Calculated properties

Formula; Symmetry; Method; Remark; Result
orthorhombic HoPdGa; Pnma; r2SCAN; -; "volume of the unit cell 230.4 Å³; number of atoms in the cell 12"
hexagonal WSe2; P63/mmc; HSE06+D3; -; "volume of the unit cell (Z = 2) 113.6 Å³; volume per atom 18.93 Å³"
orthorhombic LuNiGeSi2; Cmmm; r2SCAN; -; "volume of the unit cell 323.2 Å³; number of atoms in the cell 20"
rhombohedral NiRhAl2; R3m; HSE12s+SOC; -; "volume of the unit cell (hexagonal axes) 162.5 Å³; number of atoms in the cell 12"
monoclinic ZnGeSiO5; C2/c; r2SCAN+rVV10; -; "volume of the unit cell 340.5 Å³; number of formula units Z 4"
hexagonal WAsI; P-6m2; PBE+D3(BJ); -; "volume of the unit cell 123.9 Å³; number of formula units Z 2; volume per atom 20.65 Å³"
trigonal Be2(SCN)2S; P-3m1; r2SCAN+rVV10; -; volume of the unit cell (9 atoms) 145.9 Å³
Au; -; r2SCAN+rVV10; -; "volume of the unit cell 69.42 Å³; number of atoms in the cell 4"
HfTiPd4; Cmmm; r2SCAN; -; "volume of the unit cell 192.7 Å³; number of atoms in the cell 12"
cubic Co2LiGe; Fm-3m; PET-OMat-S (machine-learned potential); -; volume of the unit cell (16 atoms) 176.3 Å³
orthorhombic Ba8Sr23MgO32; Pmmm; PBE0; -; volume of the unit cell (64 atoms) 1155 Å³
α-VIr; -; vdW-DF3-opt2; -; "volume of the unit cell 108.6 Å³; number of formula units Z 4"
cubic RbNiF3; Pm-3m; r2SCAN+U; -; "volume of the unit cell 67.85 Å³; number of atoms in the cell 5"
Au3VTe4; P-43m; LAK; -; "volume of the unit cell 258.3 Å³; number of atoms in the cell 8; volume per atom 32.29 Å³"
monoclinic Sr5CaO6; C2/m; MACE-MPA-0 (machine-learned potential); -; volume of the unit cell (Z = 2) 407.7 Å³
hexagonal CaAgBi; P63mc; r2SCAN; -; "volume of the unit cell (6 atoms) 159.6 Å³; volume per atom 26.60 Å³"
orthorhombic RbPbF3; Pnma; r2SCAN; -; volume of the unit cell (Z = 4) 389.8 Å³
orthorhombic Ba2CaPbTi4O12; Fmm2; r2SCAN; -; "volume of the unit cell 1002 Å³; number of formula units Z 4; volume per atom 12.53 Å³"
hexagonal FeNiSb; P-62m; SevenNet-0 (machine-learned potential); not the ground state; "volume of the unit cell 135.6 Å³; number of formula units Z 3; volume per atom 15.06 Å³"
orthorhombic Ag2HgGeS4; Pna21; r2SCAN; -; "volume of the unit cell (32 atoms) 741.1 Å³; volume per atom 23.16 Å³"
rhombohedral ordered GaAs0.8P0.2; R3m; r2SCAN+rVV10; -; volume of the unit cell (hexagonal axes, 30 atoms) 659.7 Å³
triclinic C9H11ClN4; P-1; r2SCAN+rVV10; -; "volume of the unit cell 484.5 Å³; number of atoms in the cell 50"
tetragonal SrRu2Al2B; P4/mmm; r2SCAN; -; volume of the unit cell (6 atoms) 102.2 Å³
rhombohedral La2YSc; R3m; SevenNet-0 (machine-learned potential); -; "volume of the unit cell (hexagonal axes) 396.1 Å³; number of formula units Z 3"